1. Li2Mn3O8Ta (space group R-3m): DFT (r2SCAN) net magnetic moment 0.00 μB per formula unit